{"compound": "MnCo4", "space_group": "I4/m", "method": "DFT-r2SCAN", "mean Bader charge (Mn) [e]": 0.49, "mean Bader charge (Co) [e]": -0.12}
{"compound": "KLiHg2F8", "space_group": "P-1", "method": "DFT-r2SCAN", "mean Bader charge (K) [e]": 0.90, "mean Bader charge (Li) [e]": 0.93, "mean Bader charge (Hg) [e]": 1.59, "mean Bader charge (F) [e]": -0.63}
{"compound": "La2Co3NiSi4", "space_group": "P-4m2", "method": "DFT-r2SCAN", "mean Bader charge (La) [e]": 1.52, "mean Bader charge (Co) [e]": -0.46, "mean Bader charge (Ni) [e]": -0.54, "mean Bader charge (Si) [e]": -0.28}
{"compound": "Na2AgAsSe4", "space_group": "I-4", "method": "r2SCAN+rVV10", "mean Bader charge (Na) [e]": 0.87, "mean Bader charge (Ag) [e]": 0.32, "mean Bader charge (As) [e]": 0.64, "mean Bader charge (Se) [e]": -0.67}
{"compound": "clinopyroxene CaCoSi2O6", "method": "r2SCAN+U", "mean Bader charge (Ca) [e]": 1.64, "mean Bader charge (Co) [e]": 1.46, "mean Bader charge (Si) [e]": 3.32, "mean Bader charge (O) [e]": -1.62}
{"compound": "Fe2Co3Ni4", "space_group": "C2/m", "method": "DFT-r2SCAN", "mean Bader charge (Fe) [e]": 0.36, "mean Bader charge (Co) [e]": 0.01, "mean Bader charge (Ni) [e]": -0.18}
{"compound": "Sr4Ag9In13", "space_group": "P-6m2", "method": "DFT-r2SCAN", "mean Bader charge (Sr) [e]": 1.41, "mean Bader charge (Ag) [e]": -0.68, "mean Bader charge (In) [e]": 0.03}
{"compound": "ScNiAs", "space_group": "Pnma", "method": "DFT-r2SCAN", "mean Bader charge (Sc) [e]": 1.55, "mean Bader charge (Ni) [e]": -0.28, "mean Bader charge (As) [e]": -1.27}
{"compound": "Cs2SnSeS2", "space_group": "C2/m", "method": "r2SCAN+rVV10", "mean Bader charge (Cs) [e]": 0.82, "mean Bader charge (Sn) [e]": 1.46, "mean Bader charge (Se) [e]": -0.97, "mean Bader charge (S) [e]": -1.06}
{"compound": "SrFe3O(PO4)3", "space_group": "P21/m", "method": "r2SCAN+U", "mean Bader charge (Sr) [e]": 1.70, "mean Bader charge (Fe) [e]": 2.01, "mean Bader charge (P) [e]": 3.89, "mean Bader charge (O) [e]": -1.49}
{"compound": "Y2Au4ZnAl3", "space_group": "P-4m2", "method": "DFT-r2SCAN", "mean Bader charge (Y) [e]": 1.79, "mean Bader charge (Au) [e]": -2.21, "mean Bader charge (Zn) [e]": 0.21, "mean Bader charge (Al) [e]": 1.68}
{"compound": "β-U3O8", "method": "r2SCAN+U", "mean Bader charge (U) [e]": 2.98, "mean Bader charge (O) [e]": -1.12}
{"compound": "Ba2AuNpS5", "space_group": "Cmc21", "method": "r2SCAN+rVV10", "mean Bader charge (Ba) [e]": 1.48, "mean Bader charge (Au) [e]": 0.12, "mean Bader charge (Np) [e]": 2.01, "mean Bader charge (S) [e]": -1.02}
{"compound": "Lu2O2(CO3)", "space_group": "Cmcm", "method": "DFT-r2SCAN", "mean Bader charge (Lu) [e]": 2.24, "mean Bader charge (C) [e]": 2.39, "mean Bader charge (O) [e]": -1.37}
{"compound": "Na5OsO6", "space_group": "C2/m", "method": "DFT-r2SCAN", "mean Bader charge (Na) [e]": 0.87, "mean Bader charge (Os) [e]": 2.74, "mean Bader charge (O) [e]": -1.18}
{"compound": "MgAg4Ga3", "space_group": "C2/m", "method": "DFT-r2SCAN", "mean Bader charge (Mg) [e]": 1.58, "mean Bader charge (Ag) [e]": -0.37, "mean Bader charge (Ga) [e]": -0.04}